Simulation summary

crystal; space group; case; method; remark; result
trigonal RuInBa2O6; P-3m1, trigonal; -; HSE06; -; "band gap narrowing due to parallel spin alignment (HSE06) 0.15 eV; HSE06 band gap in the ferromagnetic state 2.41 eV"
rhombohedral potassium acid fluoride; R-3m, rhombohedral; -; r2SCAN; -; "electron effective mass in the ab plane 0.67 m_0; electron effective mass along the c axis 0.65 m_0"
monoclinic Bi4AuRh; C2/c, monoclinic; -; r2SCAN+rVV10; -; "Bi 6p orbital occupancy per atom 3.1; occupied Bi 6p band center relative to the Fermi level -3.39 eV"
Sc4Fe7Si; P-3m1; double counting: fixed, bands: pbesol, kelvin: 600; PBEsol+DMFT at 600 K with a fixed double counting; -; DMFT magnetic-ion character of the band-edge states (lesser of the two edge values, 0 if there is no gap or a broad band defines it) 0.00 %
hexagonal VZr3Sb2As2; P-6m2, hexagonal; -; r2SCAN; -; E_form -0.94 eV per atom
triclinic ZnK3F6; P-1, triclinic; -3% (001) biaxial strain; PET-MAD-S 1.6 (machine-learned potential); -; cell volume per atom 15.9 A^3/atom
cubic SnGaAu; F-43m, cubic; -; r2SCAN; -; "CIE 1976 lightness 90; a* -4; b* 4; CIE 1976 a,b chroma 5"
orthorhombic CoTe2O5; Pbcn, orthorhombic; -; r2SCAN+U; -; "K/μ 2.00; longitudinal wave speed cL 4.54 km s⁻¹; S-wave velocity VS 2.49 km s⁻¹; average elastic wave velocity vm 2.77 km s⁻¹; θ_Debye 337 K; amorphous limit of the lattice thermal conductivity 0.88 W/m-K"
triclinic Pb2HF10P; P-1, triclinic; electrons; HSE06 with spin–orbit coupling; -; "thermopower at 600 K for a doping level of 1e+18 cm⁻³ -783 μV/K; thermopower at 600 K for a doping level of 1e+19 cm⁻³ -585 μV/K; thermopower at 600 K for a doping level of 1e+20 cm⁻³ -386 μV/K; thermopower at 600 K for a doping level of 1e+21 cm⁻³ -187 μV/K"
YLiSTe; R-3m; -; r2SCAN; -; minimum optical phonon frequency ω_min at the Γ point (imaginary modes negative) 60.15 cm-1
tetragonal Al3CaSi; I4mm, tetragonal; -; r2SCAN; -; "ε2^inter(3 eV) 26; ε2^inter(5 eV) 5.2"
orthorhombic CuMo3; Immm, orthorhombic; -; EAM (force field); doubtful: it relaxed to a cell whose proportions differ from the given one's by over 8%; bulk modulus B0 184 GPa
tetragonal Mg2BaSi2; I4/mmm, tetragonal; -; r2SCAN; -; "root-mean-square displacement of barium along the c axis at 298 K 0.101 angstrom; rms thermal displacement of Ba atoms normal to the c axis at 298 K 0.092 angstrom; root-mean-square displacement of magnesium along the c axis at 298 K 0.096 angstrom; rms thermal displacement of Mg atoms normal to the c axis at 298 K 0.096 angstrom; root-mean-square displacement of silicon along the c axis at 298 K 0.084 angstrom; rms thermal displacement of Si atoms normal to the c axis at 298 K 0.092 angstrom"
Rh3ZnIn2; P4/mmm; -; r2SCAN; -; "Vzz at the Zn nucleus 0.34 ×10²¹ V/m²; electric field gradient asymmetry η at the zinc nucleus 0.00; Zn quadrupolar coupling constant CQ (absolute value) 0.994 MHz; frequency of the uppermost Zn NQR line 0.298 MHz; Vzz at the In nucleus -0.30 ×10²¹ V/m²; electric field gradient asymmetry η at the indium nucleus 0.00"
tetragonal (NH4)2MnCl4·2H2O; I-42m, tetragonal; -; r2SCAN+U+rVV10; -; "electron effective mass in the ab plane 0.41 m_0; electron effective mass along the c axis 0.44 m_0"
orthorhombic CH6N2O3; Pbcn, orthorhombic; -; HSE06; -; "theoretical minimum direct energy gap 6.96 eV; theoretical electronic band gap Eg with SOC included 6.71 eV"
rhombohedral AuCoS2; R-3m, rhombohedral; -; r2SCAN; -; "Co root mean square displacement (1D RMSD) at 298 K 0.063 angstrom; Au root mean square displacement (1D RMSD) at 298 K 0.112 angstrom; S root mean square displacement (1D RMSD) at 298 K 0.070 angstrom"
monoclinic AmS2Cl2; C2/m, monoclinic; -; r2SCAN+rVV10 shifted to the HSE06 gap; -; "long-wavelength refractive index 3.02; electronic part of the relative permittivity (εel) 9.10; optical anisotropy Δn in the long-wavelength limit 0.848; Δn(589 nm) 0.874; optical absorption edge at 1 μm⁻¹ (direct transitions only) 0.74 eV"
triclinic ZrCaGeO5; P-1, triclinic; -; PBEsol; -; static dielectric constant 17.1
orthorhombic RbIBr3; Pmmn, orthorhombic; -; r2SCAN+rVV10; -; "I-5p N(EF) per eV per I atom 0.22; Br-4p N(EF) per eV per Br atom 0.082"
monoclinic ScInGe2O7; C2, monoclinic; -; r2SCAN; -; cell volume per atom 12.7 A^3/atom
rhombohedral Zn16NiY2; R3m, rhombohedral; -; r2SCAN; -; E_form -0.28 eV per atom
amorphous Y0.37Si0.33Al0.3O1.317N0.232; -; -; r2SCAN; a learned potential made the glass; static relative permittivity εr 11.2
cubic boron monoarsenide; F-43m, cubic; Si_B-Be_B; HSE06; -; "complex binding energy (energy cost of separating the pair) for EF at the VBM 0.49 eV; complex binding energy (energy cost of separating the pair) for EF at midgap 0.49 eV; complex binding energy (energy cost of separating the pair) for EF at the CBM 0.49 eV; complex binding energy (energy cost of separating the pair) for neutral pair from neutral constituents 2.32 eV"
trigonal SnHgSe; P3m1, trigonal; -; PBEsol; doubtful; lattice parameter a 4.140 angstrom
trigonal Ga2Al2N3As; P3m1, trigonal; under uniaxial strain of -1.2% in the [0001] direction; r2SCAN; -; avg. transverse strain εT 0.332 %
orthorhombic InZnIr; Pmmm, orthorhombic; -; r2SCAN; -; "shear modulus 59.3 GPa; Young's modulus of elasticity 155 GPa; transverse contraction ratio 0.31; ρ 10.9 g/cm3; inverse volume compressibility 130 GPa; A^U 1.6"
rhombohedral AlCo3Y2; R-3m, rhombohedral; -; PET-OMat-S (machine-learned potential); -; minimum optical phonon frequency ω_min at the Γ point (imaginary modes negative) -45.28 cm-1
orthorhombic In2Ba4O7; Cmcm, orthorhombic; -; r2SCAN+rVV10; -; "mean atoms-in-molecules (AIM) basin volume for Ba 26.2 Å³; mean atoms-in-molecules (AIM) basin volume for In 12.1 Å³; mean atoms-in-molecules (AIM) basin volume for O 16.3 Å³"
orthorhombic Ga4Au4Y3; Immm, orthorhombic; -; r2SCAN; -; "CIE 1976 lightness 76; a* 3; b* 5; CIE 1976 a,b chroma 6"
tetragonal ordered AgGa0.5Al0.5O2; I-4, tetragonal; -; HSE06; -; "theoretical minimum direct energy gap 2.24 eV; theoretical electronic band gap Eg with SOC included 1.96 eV"
PbSnSe2; P4/nmm; (101) surface, 8.0 Å film; mBEEF; doubtful: it includes the strain energy of another functional's geometry; surface energy per unit area 0.18 J m⁻²